First-principles data

Q: What does rVV10 give for triclinic Ag2KS3Sb (P-1)?
A: The cell volume V (Z = 4) is 707.0 Å³.